Formula  Symmetry  Functional  Unit cell volume (24 atoms) [Å³]  Volume per atom [Å³]
Sn2PbSiO8  Imm2  GGA-PBEsol  276.0  11.50